Hf3CP (space group Cmcm) was studied in DFT (r2SCAN), where its bulk modulus equals 180 GPa.
α-W (100)/CaSe (100) was studied in r²SCAN+rVV10 with HSE06 band edges (remark: this method failed a lab check: a barrier's change between two metals on one substrate), where its Schottky barrier height for electrons equals 0.389 eV and its Schottky barrier height for holes equals 2.46 eV.
SnGeSe2 (space group Pmc21) was studied in r²SCAN+rVV10, where its Ge–Se nearest-neighbor distance equals 2.53 Å and its Sn–Se nearest-neighbor distance equals 2.75 Å.
Rb2Th(AsO4)2 (space group P21/c) was studied in DFT (r2SCAN), where its convex hull distance ΔE<sub>hull</sub> equals 0.0 meV/atom, its cohesive energy equals 5.07 eV per atom, its ρ equals 5.42 g/cm^3 and its ΔE<sub>f</sub> with SOC equals -2.305 eV per atom.
Electrons in trigonal CdTe<sub>2</sub>Zn (space group P3m1, no. 156) was studied in HSE06 with spin–orbit coupling, where its thermoelectric power (TEP) at room temperature with doping of 1e+18 per cubic centimetre equals -220 μV K⁻¹, its thermoelectric power (TEP) at room temperature with doping of 1e+19 per cubic centimetre equals -75 μV K⁻¹ and its thermoelectric power (TEP) at room temperature with doping of 1e+20 per cubic centimetre equals -22 μV K⁻¹.
Within r²SCAN+rVV10, Se (10-10) on Si (100), fit 4 is found to have a W<sub>sep</sub> of 1.61 J/m^2, a minimum distance across the interface d<sub>min</sub> of 2.22 Å and an interface dipole of 0.468 eV.
Within r²SCAN+rVV10, monoclinic Au<sub>2</sub>Bi<sub>2</sub>PdSb<sub>2</sub> (space group C2/m, no. 12) is found to have a N(E<sub>F</sub>) of 0.39 per eV per atom.
Within DFT (r2SCAN), tetragonal Ir<sub>4</sub>MgSb<sub>3</sub>Sr<sub>2</sub> (space group P-4m2, no. 115) is found to have a theoretical band-gap energy of 0.00 eV.
BaSrTe2 (space group R3m) was studied in GLLB-SC, where its conduction-band effective mass equals 0.50 m_0.
Within r²SCAN with HSE06 band edges, O on P's site in BeSnP2 (space group I-42d) (remark: further charges may be stable) is found to have an E(+/-) - E<sub>VBM</sub> of 0.61 eV and an E<sub>CBM</sub> - E(+/-) of 1.03 eV.
Within DFT (r2SCAN), half-Heusler GaLiSi is found to have a G of 55.6 GPa, a modulus of elasticity of 130 GPa, a Poisson coefficient of 0.17, a ρ of 3.51 g/cm^3, a K of 66.2 GPa and a universal anisotropy of 0.16.
a (100)-oriented tetragonal B<sub>4</sub>BeCrNb<sub>2</sub>V<sub>5</sub> surface (space group P4/mcc, no. 124) (spin-paired calculation) was studied in DFT (r2SCAN), where its electron work function equals 4.05 eV.
BaZnSb2 (space group I4/mmm) was studied in DFT (r2SCAN), where its formation energy from the elements equals -0.74 eV per atom.
Within DFT (r2SCAN), neutral nitrogen in an interstitial position in orthorhombic CGeY<sub>3</sub> (space group Cmcm, no. 63) (vs. pure elements, 30 atoms/cell) is found to have a defect formation energy of -2.58 eV.
cubic Al<sub>2</sub>NNiTi<sub>3</sub> (space group Fd-3m, no. 227) was studied in DFT (r2SCAN), where its superconducting T<sub>c</sub> for a Coulomb pseudopotential of 0.10 equals 0.00 K and its superconducting T<sub>c</sub> for a Coulomb pseudopotential of 0.16 equals 0.00 K.
Y2IrZnC (space group P4/mmm) was studied in DFT (r2SCAN), where its R(450 nm) equals 47 %, its R(550 nm) equals 47 %, its R(633 nm) equals 51 % and its R(650 nm) equals 51 %.